DFT results

Task: estimate the r2SCAN+rVV10 result for BaMn2Bi2 in I4/mmm.
Answer: vibrational entropy at 50 K 49.0 J/(mol K), vibrational entropy at 100 K 108.5 J/(mol K), vibrational entropy at 200 K 185.5 J/(mol K), vibrational entropy at 298 K 233.5 J/(mol K), vibrational entropy at 600 K 319.5 J/(mol K) and vibrational entropy at 1000 K 383.0 J/(mol K)

Task: estimate the r2SCAN result for Gd3AlO6 in Cmc21.
Answer: vibrational entropy at 50 K 15 J/(mol K), vibrational entropy at 100 K 54 J/(mol K), vibrational entropy at 200 K 137 J/(mol K), vibrational entropy at 298 K 207 J/(mol K), vibrational entropy at 600 K 359 J/(mol K) and vibrational entropy at 1000 K 480 J/(mol K)

Q: What does r2SCAN give for ZrW2O8 in P213?
A: The vibrational entropy at 50 K is 33 J/(mol K), the vibrational entropy at 100 K is 86 J/(mol K), the vibrational entropy at 200 K is 182 J/(mol K), the vibrational entropy at 298 K is 257 J/(mol K), the vibrational entropy at 600 K is 417 J/(mol K) and the vibrational entropy at 1000 K is 548 J/(mol K).
Measurements on it find a standard entropy of 253 J/(mol K) (298 K).

Q: What does r2SCAN give for Sc6ReO12 in R-3?
A: The vibrational entropy at 50 K is 13 J/(mol K), the vibrational entropy at 100 K is 65 J/(mol K), the vibrational entropy at 200 K is 203 J/(mol K), the vibrational entropy at 298 K is 331 J/(mol K), the vibrational entropy at 600 K is 614 J/(mol K) and the vibrational entropy at 1000 K is 844 J/(mol K).

Task: estimate the r2SCAN result for Ni3Sn-type MoRh3.
Answer: vibrational entropy at 50 K 6.0 J/(mol K), vibrational entropy at 100 K 32.4 J/(mol K), vibrational entropy at 200 K 84.0 J/(mol K), vibrational entropy at 298 K 120.0 J/(mol K), vibrational entropy at 600 K 187.6 J/(mol K) and vibrational entropy at 1000 K 238.0 J/(mol K)

Task: estimate the r2SCAN result for PrMgNi4 in F-43m.
Answer: vibrational entropy at 50 K 15.0 J/(mol K), vibrational entropy at 100 K 58.8 J/(mol K), vibrational entropy at 200 K 138.0 J/(mol K), vibrational entropy at 298 K 192.6 J/(mol K), vibrational entropy at 600 K 294.0 J/(mol K) and vibrational entropy at 1000 K 369.6 J/(mol K)

Q: What does r2SCAN+rVV10 give for XeF4 in P2_1/c?
A: The vibrational entropy at 50 K is 24.5 J/(mol K), the vibrational entropy at 100 K is 60.5 J/(mol K), the vibrational entropy at 200 K is 116.0 J/(mol K), the vibrational entropy at 298 K is 156.5 J/(mol K), the vibrational entropy at 600 K is 236.0 J/(mol K) and the vibrational entropy at 1000 K is 298.5 J/(mol K).
In the lab, it shows a standard entropy of 167 J/(mol K) (solid).

Q: What does r2SCAN give for Ir2O2F3 in C2/c?
A: The vibrational entropy at 50 K is 7.7 J/(mol K), the vibrational entropy at 100 K is 32.2 J/(mol K), the vibrational entropy at 200 K is 87.5 J/(mol K), the vibrational entropy at 298 K is 135.1 J/(mol K), the vibrational entropy at 600 K is 239.4 J/(mol K) and the vibrational entropy at 1000 K is 324.1 J/(mol K).

Task: estimate the r2SCAN+U result for Ag2MgMnO4 in P2/m.
Answer: vibrational entropy at 50 K 13.6 J/(mol K), vibrational entropy at 100 K 43.2 J/(mol K), vibrational entropy at 200 K 105.6 J/(mol K), vibrational entropy at 298 K 160.8 J/(mol K), vibrational entropy at 600 K 280.8 J/(mol K) and vibrational entropy at 1000 K 378.4 J/(mol K)

Task: estimate the r2SCAN result for ScWN3 in P2_1/m.
Answer: vibrational entropy at 50 K 5.0 J/(mol K), vibrational entropy at 100 K 20.0 J/(mol K), vibrational entropy at 200 K 55.5 J/(mol K), vibrational entropy at 298 K 87.5 J/(mol K), vibrational entropy at 600 K 159.0 J/(mol K) and vibrational entropy at 1000 K 218.5 J/(mol K)

Task: estimate the r2SCAN+rVV10 result for MgZnSe2 in P-4m2.
Answer: vibrational entropy at 50 K 18.0 J/(mol K), vibrational entropy at 100 K 49.2 J/(mol K), vibrational entropy at 200 K 100.8 J/(mol K), vibrational entropy at 298 K 136.8 J/(mol K), vibrational entropy at 600 K 204.0 J/(mol K) and vibrational entropy at 1000 K 254.4 J/(mol K)

Q: What does r2SCAN+rVV10 give for YAg3Te3 in R-3?
A: The vibrational entropy at 50 K is 74.9 J/(mol K), the vibrational entropy at 100 K is 163.1 J/(mol K), the vibrational entropy at 200 K is 273.7 J/(mol K), the vibrational entropy at 298 K is 340.9 J/(mol K), the vibrational entropy at 600 K is 462.0 J/(mol K) and the vibrational entropy at 1000 K is 550.9 J/(mol K).

Q: What does r2SCAN give for La(SeO3)F in P2_1/m?
A: The vibrational entropy at 50 K is 23.4 J/(mol K), the vibrational entropy at 100 K is 61.2 J/(mol K), the vibrational entropy at 200 K is 122.4 J/(mol K), the vibrational entropy at 298 K is 168.0 J/(mol K), the vibrational entropy at 600 K is 260.4 J/(mol K) and the vibrational entropy at 1000 K is 333.6 J/(mol K).

Task: estimate the r2SCAN result for MnFeOTe in P2_1/m.
Answer: vibrational entropy at 50 K 19.2 J/(mol K), vibrational entropy at 100 K 48.4 J/(mol K), vibrational entropy at 200 K 95.6 J/(mol K), vibrational entropy at 298 K 129.2 J/(mol K), vibrational entropy at 600 K 194.8 J/(mol K) and vibrational entropy at 1000 K 244.8 J/(mol K)

Q: What does r2SCAN give for SnB4S7 in Pmn2_1?
A: The vibrational entropy at 50 K is 16 J/(mol K), the vibrational entropy at 100 K is 54 J/(mol K), the vibrational entropy at 200 K is 143 J/(mol K), the vibrational entropy at 298 K is 221 J/(mol K), the vibrational entropy at 600 K is 397 J/(mol K) and the vibrational entropy at 1000 K is 541 J/(mol K).

Task: estimate the r2SCAN+rVV10 result for MnPS3 in P-31m.
Answer: vibrational entropy at 50 K 11.5 J/(mol K), vibrational entropy at 100 K 39.0 J/(mol K), vibrational entropy at 200 K 92.0 J/(mol K), vibrational entropy at 298 K 132.0 J/(mol K), vibrational entropy at 600 K 212.0 J/(mol K) and vibrational entropy at 1000 K 274.0 J/(mol K)

Q: What does r2SCAN give for CaGa2Sb2O7 in R32?
A: The vibrational entropy at 50 K is 34 J/(mol K), the vibrational entropy at 100 K is 92 J/(mol K), the vibrational entropy at 200 K is 199 J/(mol K), the vibrational entropy at 298 K is 284 J/(mol K), the vibrational entropy at 600 K is 464 J/(mol K) and the vibrational entropy at 1000 K is 611 J/(mol K).

Task: estimate the r2SCAN result for Mn2Fe(CN)6 in P-31m.
Answer: vibrational entropy at 50 K 16 J/(mol K), vibrational entropy at 100 K 66 J/(mol K), vibrational entropy at 200 K 174 J/(mol K), vibrational entropy at 298 K 267 J/(mol K), vibrational entropy at 600 K 466 J/(mol K) and vibrational entropy at 1000 K 633 J/(mol K)

Q: What does r2SCAN+rVV10 give for KBr in Pm-3m?
A: The vibrational entropy at 50 K is 16.8 J/(mol K), the vibrational entropy at 100 K is 42.4 J/(mol K), the vibrational entropy at 200 K is 74.2 J/(mol K), the vibrational entropy at 298 K is 93.6 J/(mol K), the vibrational entropy at 600 K is 128.2 J/(mol K) and the vibrational entropy at 1000 K is 153.6 J/(mol K).
In the lab, KBr (Fm-3m) shows a standard entropy of 23.05 cal/(mol K) (298.16 K).

Task: estimate the r2SCAN result for K2Cu(SO4)Cl2 in Pnma.
Answer: vibrational entropy at 50 K 39 J/(mol K), vibrational entropy at 100 K 105 J/(mol K), vibrational entropy at 200 K 208 J/(mol K), vibrational entropy at 298 K 281 J/(mol K), vibrational entropy at 600 K 431 J/(mol K) and vibrational entropy at 1000 K 551 J/(mol K)

Q: What does r2SCAN give for ScB4 in P4/mbm?
A: The vibrational entropy at 50 K is 2.0 J/(mol K), the vibrational entropy at 100 K is 12.0 J/(mol K), the vibrational entropy at 200 K is 36.5 J/(mol K), the vibrational entropy at 298 K is 60.5 J/(mol K), the vibrational entropy at 600 K is 122.0 J/(mol K) and the vibrational entropy at 1000 K is 178.5 J/(mol K).

Task: estimate the r2SCAN result for CsAs3O8 in C2/c.
Answer: vibrational entropy at 50 K 28 J/(mol K), vibrational entropy at 100 K 71 J/(mol K), vibrational entropy at 200 K 154 J/(mol K), vibrational entropy at 298 K 228 J/(mol K), vibrational entropy at 600 K 398 J/(mol K) and vibrational entropy at 1000 K 541 J/(mol K)

Task: estimate the r2SCAN result for Sc4As3Te in Cmmm.
Answer: vibrational entropy at 50 K 19.2 J/(mol K), vibrational entropy at 100 K 77.6 J/(mol K), vibrational entropy at 200 K 182.4 J/(mol K), vibrational entropy at 298 K 255.2 J/(mol K), vibrational entropy at 600 K 389.6 J/(mol K) and vibrational entropy at 1000 K 491.2 J/(mol K)

Task: estimate the r2SCAN+rVV10 result for ordered Mg0.5Hg0.5Se in P-4m2.
Answer: vibrational entropy at 50 K 18.4 J/(mol K), vibrational entropy at 100 K 37.2 J/(mol K), vibrational entropy at 200 K 64.8 J/(mol K), vibrational entropy at 298 K 83.2 J/(mol K), vibrational entropy at 600 K 117.0 J/(mol K) and vibrational entropy at 1000 K 142.2 J/(mol K)